Simulation summary

PBEsol, with the gap widened to HSE06's run on ZnAlPS [R3m] finished: electronic dielectric constant with a scissor shift to the HSE06 band gap = 6.2, total (electronic + ionic) dielectric constant with the gap shifted to that of HSE06 = 9.1